r2SCAN meta-GGA gives NiPd4Zn5 (P4/mmm) a volume of the unit cell (Z = 1) of 134.6 Å³.
r2SCAN meta-GGA gives hexagonal Al1 Ga1 Mg1 (#187) a volume of the unit cell of 54.21 Å³, a number of atoms in the cell of 3 and a volume per atom of 18.07 Å³.
r2SCAN meta-GGA gives cubic Pd3 Sb4 Zr3 (#220) a volume of the unit cell (40 atoms) of 836.0 Å³.
r2SCAN+rVV10 predicts that monoclinic Bi4 Fe2 O9 (#5) has a volume of the unit cell (Z = 6) of 1410 Å³ and a volume per atom of 15.67 Å³.
rev-vdW-DF2 gives AsS (Cmc21) a volume of the unit cell (Z = 12) of 498.7 Å³.
HSE06 hybrid DFT gives triclinic Co1 F1 Mn8 Ni6 O23 (#1) a volume of the unit cell (39 atoms) of 361.5 Å³.
vdW-DF predicts that tetragonal Ag1 Au1 Hf1 (#107) has a volume of the unit cell of 117.5 Å³ and a number of atoms in the cell of 6.
PET-OMAD-S (machine-learned potential) gives trigonal Cd1 Hg1 S1 Se1 (#156) a volume of the unit cell (4 atoms) of 106.8 Å³.
r2SCAN+rVV10 gives LiIr4Bi12 (Im-3) a volume of the unit cell (34 atoms) of 917.7 Å³.
r2SCAN+SOC predicts that monoclinic Bi1 Ca2 Mg2 P2 Sb1 Sr2 (#8) has a volume of the unit cell of 579.8 Å³ and a number of formula units Z of 2.
r2SCAN meta-GGA gives MgGa2As2O7 (R32) a volume of the unit cell (hexagonal axes) of 490.9 Å³ and a number of formula units Z of 3.
DFT (PBEsol) gives tetragonal In1 Mn2 W1 (#123) a volume of the unit cell of 56.06 Å³ and a number of atoms in the cell of 4.
HSE06+D3(BJ) gives trigonal Ga2 Na2 S1 Te3 (#156) a volume of the unit cell (8 atoms) of 228.9 Å³.
HSE06 hybrid DFT gives tetragonal Au2 Ca1 In1 (#123) a volume of the unit cell (4 atoms) of 87.46 Å³ and a volume per atom of 21.87 Å³.
MACE-MPA-0 (machine-learned potential) predicts that AgCuAl (P21/m) has a volume of the unit cell of 89.02 Å³, a number of atoms in the cell of 6 and a volume per atom of 14.84 Å³.
OFR2 predicts that hexagonal Ge1 La1 Zn1 (#194) has a volume of the unit cell (6 atoms) of 134.7 Å³ and a volume per atom of 22.46 Å³.
r2SCAN meta-GGA gives orthorhombic Ba5 Pd1 Tl2 (#69) a volume of the unit cell (64 atoms) of 2694 Å³ and a volume per atom of 42.10 Å³.
DFT (PBEsol) gives monoclinic As4 Mn1 Ru1 (#10) a volume of the unit cell of 96.01 Å³ and a number of atoms in the cell of 6.
DFT (PBEsol) gives rhombohedral Au1 In4 Pt1 (#166) a volume of the unit cell (hexagonal axes, Z = 3) of 402.0 Å³.
vdW-DF3-opt2 predicts that monoclinic B3 K1 O5 (#14) has a volume of the unit cell (Z = 12) of 1288 Å³ and a volume per atom of 11.93 Å³.
r2SCAN+D3(BJ) predicts that triclinic Cl1 H2 Se1 (#1) has a volume of the unit cell of 156.2 Å³ and a number of formula units Z of 2.
r2SCAN meta-GGA predicts that rhombohedral O3 Sr1 Zr1 (#167) has a volume of the unit cell (hexagonal axes, Z = 6) of 418.5 Å³.
DFT (PBEsol) predicts that hexagonal Hf1 Se1 (#187) has a volume of the unit cell of 37.67 Å³, a number of formula units Z of 1 and a volume per atom of 18.83 Å³.
r2SCAN meta-GGA gives tetragonal Cu1 K1 Te2 Zn1 (#119) a volume of the unit cell of 272.9 Å³ and a number of atoms in the cell of 10.
r2SCAN meta-GGA gives tetragonal Hg1 Zr2 (#139) a volume of the unit cell of 132.7 Å³ and a number of atoms in the cell of 6.
r2SCAN+U+rVV10 gives rhombohedral Ge1 H6 Ni1 O6 (#146) a volume of the unit cell (hexagonal axes) of 303.7 Å³, a number of atoms in the cell of 42 and a volume per atom of 7.230 Å³.
PET-OMat-S (machine-learned potential) predicts that rock-salt SrS (#225) has a volume of the unit cell of 222.8 Å³, a number of formula units Z of 4 and a volume per atom of 27.85 Å³.
r2SCAN meta-GGA gives cubic NiP2 (Pa-3) a volume of the unit cell of 161.0 Å³ and a number of atoms in the cell of 12.
r2SCAN meta-GGA predicts that SrCoMnN2 (P42/mmc) has a volume of the unit cell of 125.7 Å³ and a number of formula units Z of 2.
r2SCAN meta-GGA gives rhombohedral Cu6 Ge1 (#148) a volume of the unit cell (hexagonal axes, 21 atoms) of 250.3 Å³.
r2SCAN meta-GGA gives Rb2FeO3 (Cmcm) a volume of the unit cell (24 atoms) of 401.0 Å³.
SevenNet-0+D3(BJ) (machine-learned potential) predicts that tetragonal Li4 O5 U1 (#87) has a volume of the unit cell of 196.9 Å³ and a number of formula units Z of 2.